Computed values

Fe3F8·2H2O [P-1] by r2SCAN+U -> phonon free energy at 50 K 115 meV atom⁻¹, phonon free energy at 100 K 114 meV atom⁻¹, phonon free energy at 200 K 104 meV atom⁻¹, phonon free energy at 298 K 87 meV atom⁻¹, phonon free energy at 600 K 1 meV atom⁻¹, phonon free energy at 1000 K -163 meV atom⁻¹
monoclinic Ag3PtSbTe4 [P2_1/c] by r2SCAN+rVV10 -> magnetization M 0.0 μB/atom
orthorhombic YGeSbO5 [Pbca] by DFT (r2SCAN) -> EFG V_zz (Y) -2.93 ×10²¹ V/m², η of the EFG at Y 0.80, EFG V_zz (Ge) -3.40 ×10²¹ V/m², η of the EFG at Ge 0.60, magnitude of e²qQ/h at the Ge site 16.1 MHz, highest NQR transition frequency for Ge 2.61 MHz
CaThBr6 [Pmma], holes by r2SCAN+SOC -> Seebeck coefficient α for a doping density of 1e+18/cm³ at 300 K 536 μV K⁻¹, Seebeck coefficient α for a doping density of 1e+19/cm³ at 300 K 340 μV K⁻¹, Seebeck coefficient α for a doping density of 1e+20/cm³ at 300 K 156 μV K⁻¹, Seebeck coefficient α for a doping density of 1e+21/cm³ at 300 K 32 μV K⁻¹
single-layer PbI2/TiN (100) interface by r2SCAN+rVV10 -> unrelaxed separation energy per unit area 0.375 J m-2, interlayer distance 3.27 Å, WF of the contact 2.84 eV, vacuum level (VL) shift due to the added sheet 0.622 eV
Ti5ZnAl3 [P63/mcm] by DFT (r2SCAN) -> Curie-Weiss temperature θ_CW 58 K
monoclinic MnCrS4 [C2/m] by r2SCAN+rVV10 -> real part of the dielectric function at 633 nm 6.4, imaginary part of the dielectric constant at a wavelength of 633 nm 9.5
Rb6PbBr8 [R-3] by r2SCAN+rVV10 -> convex hull distance ΔE_hull 22 meV atom⁻¹, crystal binding energy relative to isolated atoms 3.12 eV per atom, crystal density 3.94 g/cm³, formation energy with SOC -1.770 eV per atom
tetragonal BaAgInGe2(1 0 1) surface [I-4m2], outermost layer Ag, subsurface Ge and, on the other side, outermost layer Ba, subsurface In by DFT (r2SCAN) -> average surface formation energy 0.63 J m-2, directionally averaged mean tensile surface stress f 1.1 N/m
F-43m ScNiSb(100) on P4/nmm SnO(001) by r2SCAN+rVV10 with HSE06 band edges -> valence band offset (ScNiSb relative to SnO) 0.44 eV, conduction band offset (ScNiSb relative to SnO) 0.56 eV
In4HgSeTe2 [P2/m], at 1 GPa by DFT-PBEsol -> lowest zone-center optical phonon frequency (negative if imaginary) 27.77 cm⁻¹
CaZnO2 [Pnma] by hybrid DFT (HSE06) -> computed energy band gap 3.8 eV
CaO (100) (Fm-3m)/ScTaO4 (11-1) (P2/c) by r2SCAN+rVV10 with HSE06 band edges -> valence band offset (CaO relative to ScTaO4) 0.856 eV, conduction band offset (CaO relative to ScTaO4) 0.375 eV
tetragonal Sr3Mn2O5Cl2 [I4/mmm] by r2SCAN+U -> spin polarization of the current 100 %
orthorhombic La2O2(CO3) [Cmcm] by DFT (r2SCAN) -> V/N 14 Å³ per atom
monoclinic Ag5Ga3 [C2/m] by PET-OMat-S (machine-learned potential) -> G_VRH 9.29 GPa, polycrystalline Young's modulus (Hill) 26.70 GPa, ν_VRH 0.437, speed of sound (longitudinal, polycrystalline) 3.086 km s⁻¹, speed of sound (shear waves, polycrystal) 1.030 km s⁻¹, Debye temperature Θ_D from the average sound velocity 133.8 K